W2TeSe3 (space group Pm) | r²SCAN+rVV10 (remark: another defect is cheaper) | energy of the cheapest swap of two unlike atoms 6.32 eV
Ba3SrO4 (space group Cmmm), H_i center | hybrid DFT (HSE06) | transition level above valence band (+1/-1) 2.75 eV | transition level below conduction band (+1/-1) 0.65 eV
GexZr1−xO2 (x = 0.9) deposited on GaN | r²SCAN with hybrid band edges (remark: a learned potential made the glass) | hole barrier 1.99 eV
KCdGeO3F (space group P-6m2), constrained to the KSrGeO3F lattice | DFT (r2SCAN) | electron effective mass 0.32 m_e
RaPdTeO6 (space group P312) | DFT (r2SCAN) | electrons per atom (filled shells, Pd 4d) 7.9 | band centre from the valence band top (filled shells, Pd 4d) -3.42 eV | electrons per atom (filled shells, Te 5s) 0.7 | band centre from the valence band top (filled shells, Te 5s) -9.41 eV | electrons per atom (filled shells, Te 5p) 1.2 | band centre from the valence band top (filled shells, Te 5p) -5.31 eV
Tl3Zn2Ta3O14 (space group R-3m) | a fit to the RPA's screening (on r²SCAN's bands) | inverse range of the screening 1.37 Å⁻¹
BaEuAl4O8 (space group Imm2) | r²SCAN shifted to the HSE06 gap | computed onset above band gap 0.25 eV | onset of direct absorption at 10 per μm 8.14 eV | direct absorption at 589 nm 0.00 per μm | efficiency of an ideal solar cell 0.5 μm thick by direct absorption 9.1 %
Pd5Ge (space group C2/m), Pt substituting for Pd (next to 2 Ge and 9 Pd), 1 in 30 | BEEF-vdW | density of states within about 0.4 eV of the Fermi level 0.718 states/eV per atom